Compound & Symmetry & Theory & Result \\
\hline
monoclinic Ba$_6$As$_2$NS & P2$_1$/c, #14 & r2SCAN+rVV10 & DOS at the Fermi level 0.29 per eV per atom \\
monoclinic TaCl$_3$ & C2/m, #12 & revTPSS & local spin moment on Ta 0.00 μ_B \\
cubic CdSc$_2$O$_4$ & Fd-3m, #227 & r2SCAN & atomic volume 13.0 Å³ per atom \\
triclinic C$_{10}$H$_7$Br$_5$O & P-1, #2 & r2SCAN+rVV10 & principal component of the electric field gradient at the oxygen site -20.4 ×10²¹ V/m²; η of the EFG at O 0.81; size of the O NMR quadrupolar coupling C$_Q$ 12.6 MHz; highest nuclear quadrupole resonance frequency of oxygen 3.45 MHz \\